DFT results

YRhSb [Pnma], 121Sb Mössbauer spectrum by DFT-r2SCAN -> isomeric shift of Sb referred to InSb 2.34 mm/s, Sb Mössbauer quadrupole coupling constant e²qQ -3.48 mm/s, electric field gradient V_zz at Sb 7.93 ×10²¹ V/m², quadrupole asymmetry parameter for antimony 0.18
SbTe [Imm2], 121Sb Mössbauer spectrum by r2SCAN+rVV10 -> isomeric shift of Sb referred to InSb -4.07 mm/s, Sb Mössbauer quadrupole coupling constant e²qQ 6.26 mm/s, electric field gradient V_zz at Sb -14.3 ×10²¹ V/m²
AgPdSbS₃ [P2₁2₁2₁], 121Sb Mössbauer spectrum by DFT-r2SCAN -> isomeric shift of Sb referred to InSb -4.63 mm/s, Sb Mössbauer quadrupole coupling constant e²qQ 12.29 mm/s, electric field gradient V_zz at Sb -28.0 ×10²¹ V/m², quadrupole asymmetry parameter for antimony 0.45
Y₄NiSb [P2₁/m], 121Sb Mössbauer spectrum by DFT-r2SCAN -> isomeric shift of Sb referred to InSb 1.34 mm/s
HfTaSb [I4/mmm], 121Sb Mössbauer spectrum by DFT-r2SCAN -> isomeric shift of Sb referred to InSb 2.83 mm/s, Sb Mössbauer quadrupole coupling constant e²qQ 0.30 mm/s, electric field gradient V_zz at Sb -0.68 ×10²¹ V/m², quadrupole asymmetry parameter for antimony 0.00
HfTiCSb [P6₃mc], 121Sb Mössbauer spectrum by DFT-r2SCAN -> isomeric shift of Sb referred to InSb 0.22 mm/s, Sb Mössbauer quadrupole coupling constant e²qQ 9.22 mm/s, electric field gradient V_zz at Sb -21.0 ×10²¹ V/m², quadrupole asymmetry parameter for antimony 0.00
PdPt₄Sb [P1̄], 121Sb Mössbauer spectrum by DFT-r2SCAN -> isomeric shift of Sb referred to InSb 1.42 mm/s, Sb Mössbauer quadrupole coupling constant e²qQ 4.27 mm/s, electric field gradient V_zz at Sb -9.75 ×10²¹ V/m², quadrupole asymmetry parameter for antimony 0.49
CdSnSbAs [I2₁2₁2₁], 121Sb Mössbauer spectrum by r2SCAN+rVV10 -> isomeric shift of Sb referred to InSb -0.09 mm/s, Sb Mössbauer quadrupole coupling constant e²qQ 10.79 mm/s, electric field gradient V_zz at Sb -24.6 ×10²¹ V/m², quadrupole asymmetry parameter for antimony 0.73
Li₃NdSb₂ [P3̄m1], 121Sb Mössbauer spectrum by DFT-r2SCAN -> isomeric shift of Sb referred to InSb 1.59 mm/s, Sb Mössbauer quadrupole coupling constant e²qQ -0.44 mm/s, electric field gradient V_zz at Sb 1.00 ×10²¹ V/m², quadrupole asymmetry parameter for antimony 0.00
Mg14NbSb [P-6m2], 121Sb Mössbauer spectrum by DFT-r2SCAN -> isomeric shift of Sb referred to InSb -0.53 mm/s, Sb Mössbauer quadrupole coupling constant e²qQ 0.93 mm/s, electric field gradient V_zz at Sb -2.11 ×10²¹ V/m², quadrupole asymmetry parameter for antimony 0.09
RbBaSbSe₄ [P2₁/m], 121Sb Mössbauer spectrum by r2SCAN+rVV10 -> isomeric shift of Sb referred to InSb 1.87 mm/s, Sb Mössbauer quadrupole coupling constant e²qQ -1.41 mm/s, electric field gradient V_zz at Sb 3.21 ×10²¹ V/m², quadrupole asymmetry parameter for antimony 0.28
Rb₂MgTlSb₂ [Ibam], 121Sb Mössbauer spectrum by r2SCAN+rVV10 -> isomeric shift of Sb referred to InSb 0.23 mm/s, Sb Mössbauer quadrupole coupling constant e²qQ -9.74 mm/s, electric field gradient V_zz at Sb 22.2 ×10²¹ V/m², quadrupole asymmetry parameter for antimony 0.48
MgAuSb [F4̄3m], 121Sb Mössbauer spectrum by DFT-r2SCAN -> isomeric shift of Sb referred to InSb 0.33 mm/s, Sb Mössbauer quadrupole coupling constant e²qQ 0.00 mm/s
SbP₂O₆ [Cmcm], 121Sb Mössbauer spectrum by DFT-r2SCAN -> isomeric shift of Sb referred to InSb -8.33 mm/s, Sb Mössbauer quadrupole coupling constant e²qQ 28.77 mm/s, electric field gradient V_zz at Sb -65.6 ×10²¹ V/m², quadrupole asymmetry parameter for antimony 0.24
La₃BeSbS₇ [P6₃], 121Sb Mössbauer spectrum by DFT-r2SCAN -> isomeric shift of Sb referred to InSb -6.57 mm/s, Sb Mössbauer quadrupole coupling constant e²qQ 4.89 mm/s, electric field gradient V_zz at Sb -11.2 ×10²¹ V/m², quadrupole asymmetry parameter for antimony 0.00
Ni₁₄GeSb [P4/mmm], 121Sb Mössbauer spectrum by DFT-r2SCAN -> isomeric shift of Sb referred to InSb 3.24 mm/s, Sb Mössbauer quadrupole coupling constant e²qQ -1.75 mm/s, electric field gradient V_zz at Sb 3.99 ×10²¹ V/m², quadrupole asymmetry parameter for antimony 0.00
Sc₃Pd₁₂Sb [P4/mmm], 121Sb Mössbauer spectrum by DFT-r2SCAN -> isomeric shift of Sb referred to InSb 0.42 mm/s, Sb Mössbauer quadrupole coupling constant e²qQ -1.08 mm/s, electric field gradient V_zz at Sb 2.46 ×10²¹ V/m², quadrupole asymmetry parameter for antimony 0.00
Ho₃Cu₃Sb₄ [I4̄3d], 121Sb Mössbauer spectrum by DFT-r2SCAN -> isomeric shift of Sb referred to InSb 1.25 mm/s, Sb Mössbauer quadrupole coupling constant e²qQ 7.29 mm/s, electric field gradient V_zz at Sb -16.6 ×10²¹ V/m², quadrupole asymmetry parameter for antimony 0.00
Sr2Sb2O2Se3 [C2/m], 121Sb Mössbauer spectrum by DFT-r2SCAN -> isomeric shift of Sb referred to InSb -5.38 mm/s, Sb Mössbauer quadrupole coupling constant e²qQ 9.77 mm/s, electric field gradient V_zz at Sb -22.3 ×10²¹ V/m², quadrupole asymmetry parameter for antimony 0.07
Al₄Sb₃As [P4̄3m], 121Sb Mössbauer spectrum by r2SCAN+rVV10 -> isomeric shift of Sb referred to InSb 1.54 mm/s, Sb Mössbauer quadrupole coupling constant e²qQ 1.47 mm/s, electric field gradient V_zz at Sb -3.36 ×10²¹ V/m², quadrupole asymmetry parameter for antimony 0.00
InSb2O4Cl [P4/mmm], 121Sb Mössbauer spectrum by DFT-r2SCAN -> isomeric shift of Sb referred to InSb -6.39 mm/s, Sb Mössbauer quadrupole coupling constant e²qQ 8.95 mm/s, electric field gradient V_zz at Sb -20.4 ×10²¹ V/m², quadrupole asymmetry parameter for antimony 0.00
PtZnSb [F-43m], 121Sb Mössbauer spectrum by DFT-r2SCAN -> isomeric shift of Sb referred to InSb 0.16 mm/s, Sb Mössbauer quadrupole coupling constant e²qQ 0.00 mm/s
Rb2CaPbSb2 [Ibam], 121Sb Mössbauer spectrum by r2SCAN+rVV10 -> isomeric shift of Sb referred to InSb 0.27 mm/s, Sb Mössbauer quadrupole coupling constant e²qQ -7.71 mm/s, electric field gradient V_zz at Sb 17.6 ×10²¹ V/m², quadrupole asymmetry parameter for antimony 0.95
Zn2InSb2 [I4/mmm], 121Sb Mössbauer spectrum by r2SCAN+rVV10 -> isomeric shift of Sb referred to InSb -1.35 mm/s, Sb Mössbauer quadrupole coupling constant e²qQ 1.64 mm/s, electric field gradient V_zz at Sb -3.74 ×10²¹ V/m², quadrupole asymmetry parameter for antimony 0.00